The (11-20) face of trigonal AlF6InV (P312, trigonal) (outermost layer F, subsurface F) was studied in r2SCAN+U, where its empty surface states below conduction bottom equals 0.24 eV and its tensile surface stress averaged over directions equals 0.2 N/m. Within r2SCAN, the (0 0 1) face of monoclinic K2Mn3S4 (P2/c, monoclinic) (outermost layer half a plane of KMn, subsurface S) is found to have an empty surface states below conduction bottom of 0.56 eV and a tensile surface stress averaged over directions of 0.8 N/m. The (10-11) surface of Ba3In4O9 (R32) (ending in 2 O over Ba) was studied in r2SCAN, where its empty surface states below conduction bottom equals 0.12 eV and its tensile surface stress averaged over directions equals 0.9 N/m. The (0 0 1) face of triclinic CaCuO8P2Sr (P-1, triclinic) (outermost layer Sr, subsurface 2 O) was studied in r2SCAN, where its empty surface states below conduction bottom equals 0.20 eV and its tensile surface stress averaged over directions equals -0.4 N/m. The (0 0 1) face of monoclinic As3Be2PSn2 (C2, monoclinic) (outermost layer half a plane of P, subsurface Be) was studied in r2SCAN, where its empty surface states below conduction bottom equals 0.23 eV and its tensile surface stress averaged over directions equals 0.7 N/m. Within r2SCAN, the (110) surface of MoO3 (Pna21) (ending in half a plane of O over half a plane of O and Mo2O3) is found to have an empty surface states below conduction bottom of 0.17 eV and a tensile surface stress averaged over directions of 0.9 N/m. Within r2SCAN, the (0 0 1) face of monoclinic Ba2LaNbO6 (C2/m, monoclinic) (outermost layer half a plane of La, subsurface O) is found to have an empty surface states below conduction bottom of 1.16 eV and a tensile surface stress averaged over directions of 0.7 N/m.